Simulation summary

Calculations on orthorhombic AgMgCa (Pnma) with PBEsol yield a volume of the conventional unit cell (Z = 4) of 289.4 Å³.
With SevenNet-l3i5 (machine-learned potential), we obtain for tetragonal PtCr$_{8}$ (I4/mmm) a volume of the conventional unit cell of 218.5 Å³ and a number of formula units Z of 2.
Calculations on triclinic Al$_{4}$Pd$_{3}$AgMg$_{2}$ (P1) with SOGGA yield a volume of the conventional unit cell of 160.2 Å³, a number of formula units Z of 1 and a volume per atom of 16.02 Å³.
Calculations on monoclinic ScYSrTe$_{4}$ (P2/m) with r2SCAN+rVV10 yield a volume of the conventional unit cell (7 atoms) of 239.5 Å³.
Calculations on hexagonal Pb$_{2}$CoLi$_{6}$ (P$\bar{6}$2m) with MACE-MPA-0 (machine-learned potential) yield a volume of the conventional unit cell of 171.9 Å³ and a number of atoms in the cell of 9.
With revTPSS, we obtain for tetragonal KBH$_{4}$ a volume of the conventional unit cell (12 atoms) of 147.1 Å³.
With r2SCAN, we obtain for tetragonal U$_{2}$BiN$_{2}$ (I4/mmm) a volume of the conventional unit cell of 195.3 Å³ and a number of formula units Z of 2.
With PET-OMat-S (machine-learned potential), we obtain for EuPd3 (Pm-3m) a volume of the conventional unit cell of 73.73 Å³, a number of atoms in the cell of 4 and a volume per atom of 18.43 Å³.
With PBE+U, we obtain for monoclinic NiAg$_{2}$F$_{5}$ (C2/c) a volume of the conventional unit cell of 439.0 Å³ and a number of formula units Z of 4.
Calculations on tetragonal V$_{2}$LuYO$_{8}$ (I$\bar{4}$m2) with PBE yield a volume of the conventional unit cell (24 atoms) of 315.9 Å³.
Calculations on monoclinic Zn$_{2}$Pd (C2/c) with r2SCAN yield a volume of the conventional unit cell (Z = 4) of 167.9 Å³.
With PET-OMat-S (machine-learned potential), we obtain for monoclinic Hg$_{7}$ZnMg$_{2}$S$_{6}$Se$_{4}$ (C2) a volume of the conventional unit cell of 1076 Å³ and a number of formula units Z of 2.
Calculations on orthorhombic CrAg$_{2}$Cs$_{2}$S$_{4}$ (Ibam) with r2SCAN+rVV10 yield a volume of the conventional unit cell (36 atoms) of 929.2 Å³ and a volume per atom of 25.81 Å³.
With HISS, we obtain for Ti2V10Cr3Mo (Pmmm) a volume of the conventional unit cell (Z = 1) of 209.9 Å³ and a volume per atom of 13.12 Å³.
Calculations on trigonal Ge$_{3}$Sn$_{4}$ (P$\bar{3}$m1) with PBEsol yield a volume of the conventional unit cell of 169.8 Å³ and a number of atoms in the cell of 7.
Calculations on Cu2HgGeTe2S2 (Fmm2) with r2SCAN yield a volume of the conventional unit cell (Z = 4) of 773.1 Å³.
With r2SCAN, we obtain for rhombohedral Li$_{2}$SiTeO$_{6}$ (R3) a volume of the conventional unit cell (hexagonal axes, Z = 3) of 295.1 Å³.
With MACE-MPA-0 (machine-learned potential), we obtain for monoclinic V$_{10}$ScZr (C2/m) a volume of the conventional unit cell of 359.9 Å³ and a number of atoms in the cell of 24.
Calculations on Bi3SbPO4Cl (Cm) with MACE-MPA-0 (machine-learned potential) yield a volume of the conventional unit cell of 401.7 Å³, a number of formula units Z of 2 and a volume per atom of 20.08 Å³.
With r2SCAN, we obtain for orthorhombic AlCuBaP$_{2}$ (Cmme) a volume of the conventional unit cell of 448.0 Å³ and a number of atoms in the cell of 20.
Calculations on orthorhombic CuIr$_{2}$Y$_{2}$ (Immm) with PBEsol yield a volume of the conventional unit cell of 190.4 Å³ and a number of atoms in the cell of 10.
With r2SCAN, we obtain for CeNiC2 (Amm2) a volume of the conventional unit cell of 105.4 Å³, a number of formula units Z of 2 and a volume per atom of 13.18 Å³.
Calculations on monoclinic V$_{3}$Se$_{2}$S$_{2}$ (Cm) with PBEsol yield a volume of the conventional unit cell of 221.4 Å³ and a number of formula units Z of 2.
With r2SCAN, we obtain for rock-salt BaTe (Fm$\bar{3}$m) a volume of the conventional unit cell of 352.4 Å³ and a number of formula units Z of 4.
Calculations on Cd4SnS4Te (R3m) with AM05 yield a volume of the conventional unit cell (hexagonal axes, Z = 3) of 661.0 Å³.
With r2SCAN, we obtain for FeCuBe2 (P4/mmm) a volume of the conventional unit cell of 38.24 Å³, a number of formula units Z of 1 and a volume per atom of 9.560 Å³.
With MACE-MPA-0 (machine-learned potential), we obtain for Hf4AuGaN2 (P-6m2) a volume of the conventional unit cell (Z = 1) of 124.9 Å³.
With PBE, we obtain for PtAuSn8 (C222) a volume of the conventional unit cell of 512.0 Å³ and a number of formula units Z of 2.
Calculations on VTi3C4 (Cmmm) with HSE06 yield a volume of the conventional unit cell (Z = 2) of 153.6 Å³.
Calculations on tetragonal RuTcTi$_{2}$ (P4/mmm) with r2SCAN yield a volume of the conventional unit cell (4 atoms) of 58.32 Å³.
Calculations on NaLi5Cl6 (C2/m) with r2SCAN yield a volume of the conventional unit cell (Z = 2) of 423.8 Å³ and a volume per atom of 17.66 Å³.
With r2SCAN, we obtain for monoclinic VInCu$_{2}$S$_{4}$ (P2) a volume of the conventional unit cell of 196.9 Å³, a number of atoms in the cell of 8 and a volume per atom of 24.61 Å³.